{"compound": "NbIrCo₄", "space_group": "#216", "system": "Va(Nb)⁰, 24-atom cell, from the pure elements", "method": "HSE06 hybrid DFT", "remark": "doubtful: it includes the strain energy of another functional's geometry", "formation energy [eV]": 1.88}
{"compound": "GaSnF5", "space_group": "C2/c", "system": "electrons", "method": "r2SCAN + spin-orbit coupling", "thermopower S with 1e+18 carriers/cm³ at 900 K [μV K⁻¹]": -704, "thermopower S with 1e+19 carriers/cm³ at 900 K [μV K⁻¹]": -506, "thermopower S with 1e+20 carriers/cm³ at 900 K [μV K⁻¹]": -312, "thermopower S with 1e+21 carriers/cm³ at 900 K [μV K⁻¹]": -146}
{"compound": "ZrRh", "space_group": "#63", "method": "r2SCAN meta-GGA", "reflectance at 450 nm [%]": 50, "reflectance at 550 nm [%]": 53, "reflectance at 633 nm [%]": 55, "reflectance at 650 nm [%]": 56}
{"compound": "CePa4N5", "space_group": "R-3m", "method": "r2SCAN meta-GGA", "atomisation energy per atom [eV/atom]": 7.13, "ρ_calc [g cm⁻³]": 12.3, "ΔEf with SOC [eV/atom]": -1.803}
{"compound": "two-layer pseudowollastonite (CaSiO₃)", "space_group": "#15", "system": "Ga(Si) (site 1 of 2), 1 in 6", "method": "HISS", "theoretical largest eigenvalue gap in the neighborhood of the Fermi level [eV]": 5.733, "theoretical HOMO-LUMO energy gap ΔEHL [eV]": 0.358, "M_tot per cell [μ_B]": 1, "largest single-site spin moment (m_max) [μ_B]": 0.400}
{"compound": "CaRhIr", "space_group": "#63", "system": "(011) slab", "method": "r2SCAN meta-GGA", "work function Φ [eV]": 3.30}
{"compound": "PdAgAl₂", "space_group": "#123", "method": "r2SCAN meta-GGA", "unscreened free-electron (Drude) plasma energy [eV]": 7.35, "minimum unscreened plasma energy over polarizations [eV]": 6.94, "lowest plasmon frequency [eV]": 16.10, "plasmonic quality factor −ε1/ε2 at 633 nm": 0.11, "absorptance averaged over the solar spectrum in the opaque limit [%]": 33, "T_vis of a 10 nm film [%]": 23}
{"compound": "Mg₄Ag₅Al", "space_group": "#123", "method": "r2SCAN meta-GGA", "lightness in the CIE L*a*b* color space": 89, "a*": -4, "CIELAB yellow-blue coordinate b*": -4, "chroma C*": 6}
{"compound": "CaMnGe2O6", "space_group": "C2/c", "method": "r2SCAN+U", "effective mass of holes in the a direction [m0]": 2.5, "hole effective mass along the b axis [m0]": 2.7}
{"compound": "NiOs₁₅As₃₂", "space_group": "#12", "method": "r2SCAN meta-GGA", "ρ_calc [g cm⁻³]": 10.79, "decomposition energy (negative if stable) [meV/atom]": 5, "atomisation energy per atom [eV/atom]": 4.82}
{"compound": "Fe₅Al₃", "space_group": "#65", "method": "r2SCAN meta-GGA", "volume-normalized absorption cross section of a small nanosphere in water (400–700 nm) [μm²/μm³]": 18, "volume-normalized absorption cross section of a small nanosphere in water (700–1350 nm) [μm²/μm³]": 7.9}
{"compound": "ordered Mg₀.₇₅Zn₀.₂₅Se", "space_group": "#166", "method": "DFT (PBEsol)", "remark": "without LO-TO splitting", "highest Γ-point phonon frequency [cm-1]": 327}